Computed values

* GaInOSc4 (Cmcm): DFT (r2SCAN) volume of the conventional unit cell 545.7 Å³, number of formula units Z 4